Ca3Ni7Pd2 (R-3m) was studied in r2SCAN, where its electrons per atom (filled shells, Ni 3d) equals 8.9, its band centre from the Fermi level (filled shells, Ni 3d) equals -1.66 eV, its electrons per atom (filled shells, Pd 4d) equals 9.5 and its band centre from the Fermi level (filled shells, Pd 4d) equals -3.10 eV.

Within r2SCAN+rVV10, AgAuSnSe4 (Imma) is found to have an electrons per atom (filled shells, Sn 5p) of 2.0, an electrons per atom (filled shells, Se 4p) of 4.5 and a band centre from the Fermi level (filled shells, Se 4p) of -3.41 eV.

AgZn3 (Pmmn) was studied in r2SCAN, where its electrons per atom (filled shells, Ag 4d) equals 9.8, its band centre from the Fermi level (filled shells, Ag 4d) equals -5.65 eV, its electrons per atom (filled shells, Zn 3d) equals 10 and its band centre from the Fermi level (filled shells, Zn 3d) equals -7.94 eV.

Within r2SCAN, BaAu10Bi (Pmmm) is found to have an electrons per atom (filled shells, Bi 6p) of 3.3 and a band centre from the Fermi level (filled shells, Bi 6p) of -2.52 eV.